Calculated properties

Q: What does r2SCAN give for Ga1 Hf1 V1 in P4/nmm?
A: The cell volume is 100.2 Å³ and the number of formula units Z is 2.

Task: estimate the HSE06+D3 result for C₁₄H₁₄Cl₂HgN₂O in P1̄.
Answer: volume of the conventional unit cell (68 atoms) 762.4 Å³

Task: estimate the MS1 result for Ge1 Ir1 in P2₁3.
Answer: volume of the unit cell 113.9 Å³ and number of formula units Z 4

Q: What does SevenNet-l3i5 (machine-learned potential) give for B1 InN?
A: The cell volume is 104.5 Å³, the number of formula units Z is 4 and the volume per atom is 13.07 Å³.